DFT results

- monoclinic Ca$_3$Au$_4$Ge$_2$ (C2/m): DFT-PBEsol conventional cell volume (18 atoms) 381.4 Å³
- cubic Sr$_2$HgGe (Fm-3m): DFT (r2SCAN) conventional cell volume (16 atoms) 475.7 Å³
- tetragonal Mn$_3$Si$_4$ (I4/mmm): DFT (r2SCAN) conventional cell volume 151.9 Å³, number of formula units Z 2, volume per atom 10.85 Å³
- BaAuIn2Ge (Fmm2): DFT (r2SCAN) conventional cell volume 519.2 Å³, number of formula units Z 4
- InAl3NSb3 (R3m): DFT-PBEsol conventional cell volume (hexagonal axes) 612.1 Å³, number of atoms in the cell 24
- cubic CuWMoAl (F-43m): DFT (LDA) conventional cell volume (Z = 4) 225.3 Å³
- NaHf3Pd5 (P4/nmm): r²SCAN+rVV10 conventional cell volume 334.3 Å³, number of atoms in the cell 18
- rhombohedral Ba$_2$BiSbO$_6$ (R-3): DFT (r2SCAN) conventional cell volume (hexagonal axes) 471.9 Å³, number of formula units Z 3
- orthorhombic AsP$_4$ (Cmc2$_1$): HSEsol conventional cell volume (Z = 8) 934.8 Å³
- orthorhombic Sb2Se3 (Pnma): r²SCAN+rVV10 conventional cell volume (Z = 4) 596.6 Å³, volume per atom 29.83 Å³
- trigonal HfV$_3$Cd$_2$C$_2$ (P3m1): PET-OMat-S (machine-learned potential) conventional cell volume 116.5 Å³, number of formula units Z 1
- MgPbZnSe3 (P3m1): TM (remark: doubtful: the cell isn't fully relaxed) conventional cell volume 133.1 Å³, number of atoms in the cell 6
- monoclinic ZnHfNbC (P2/m): DFT-PBEsol conventional cell volume (Z = 2) 119.0 Å³, volume per atom 14.88 Å³
- hexagonal Mg$_3$Y$_3$CuSi$_2$ (P-62m): PET-OMat-S (machine-learned potential) conventional cell volume (9 atoms) 191.5 Å³, volume per atom 21.28 Å³
- trigonal LiScPo$_2$ (P-3m1): r²SCAN+rVV10 conventional cell volume (Z = 1) 110.6 Å³
- zincblende mercury sulfide: r²SCAN+rVV10 conventional cell volume 204.9 Å³, number of formula units Z 4, volume per atom 25.61 Å³
- 24R-silicon carbide: DFT (r2SCAN) conventional cell volume (hexagonal axes, 48 atoms) 495.8 Å³
- MgTaRu2 (Fm-3m): MACE-MPA-0 (machine-learned potential) conventional cell volume (16 atoms) 247.5 Å³
- Ag3CdCl8 (C2/m): r²SCAN+rVV10 conventional cell volume 574.1 Å³, number of atoms in the cell 24
- rhombohedral Sr$_2$SSe (R3m): vdW-DF3-opt1 conventional cell volume (hexagonal axes) 339.2 Å³, number of atoms in the cell 12
- monoclinic AlSI (P2$_1$/m): PET-OMat-S+D3(BJ) (machine-learned potential) conventional cell volume 175.3 Å³, number of formula units Z 2, volume per atom 29.21 Å³
- hcp magnesium (P6$_3$/mmc): DFT (r2SCAN) conventional cell volume 44.98 Å³, number of atoms in the cell 2
- monoclinic (C$_3$H$_5$ON$_2$)(NO$_3$) (Cc): r²SCAN+rVV10 conventional cell volume (Z = 4) 537.0 Å³, volume per atom 8.950 Å³
- trigonal TaMoSi$_3$C$_5$ (P3m1): DFT-PBEsol conventional cell volume 115.0 Å³, number of atoms in the cell 10
- tetragonal Cu$_2$GaBS$_4$ (I-42m): r²SCAN+rVV10 conventional cell volume (16 atoms) 256.8 Å³, volume per atom 16.05 Å³
- rhombohedral Al$_6$GaP$_4$As$_3$ (R3m): GFN1-xTB (tight binding) conventional cell volume (hexagonal axes, 42 atoms) 911.2 Å³
- tetragonal Sr$_2$CuO$_4$ (I4/mmm): DFT-PBEsol conventional cell volume 179.0 Å³, number of formula units Z 2
- tetragonal SrRhGa (P4/nmm): r²SCAN+SOC conventional cell volume (6 atoms) 143.5 Å³, volume per atom 23.92 Å³
- hexagonal CaRe$_8$Ru$_{47}$ (P-6m2): DFT (r2SCAN) conventional cell volume 771.7 Å³, number of formula units Z 1, volume per atom 13.78 Å³
- Ir4ZnGa3 (R-3m): DFT-PBEsol conventional cell volume (hexagonal axes) 326.5 Å³, number of atoms in the cell 24, volume per atom 13.61 Å³
- PuBi2 (Cmcm): r²SCAN+rVV10 conventional cell volume 354.7 Å³, number of formula units Z 4, volume per atom 29.56 Å³
- ZrNiPt7 (Fmm2): DFT (r2SCAN) conventional cell volume (36 atoms) 552.3 Å³, volume per atom 15.34 Å³